Computed values

formula  symmetry  theory  result
BiPdSe  P3m1  DFT (r2SCAN)  states at the Fermi level per eV per atom of its element (Bi 6s) 0.032; states at the Fermi level per eV per atom of its element (Bi 6p) 0.39; states at the Fermi level per eV per atom of its element (Pd 4d) 0.21; states at the Fermi level per eV per atom of its element (Se 4p) 0.54
tetragonal Pd5CuAu4  #123  DFT (r2SCAN)  computed band gap 0.00 eV
monoclinic BaAs3  #12  DFT (r2SCAN)  lowest optical phonon at the zone centre (negative if imaginary) 42.83 cm⁻¹
niobium indium carbide MAX phase  -  DFT (r2SCAN)  elastic constant (C11) 304 GPa; elastic constant (C12) 81.1 GPa; elastic constant (C13) 118 GPa; elastic constant (C33) 286 GPa; elastic constant (C44) 111 GPa